Formula  Symmetry  Functional  Result
In$_{2}$Ag$_{2}$TeSe$_{3}$  C2, #5  PBEsol  unit cell volume 458.5 Å³; number of atoms in the cell 16; volume per atom 28.66 Å³
orthorhombic potassium thiocyanate  -  r2SCAN+rVV10  unit cell volume (Z = 4) 322.9 Å³; volume per atom 20.18 Å³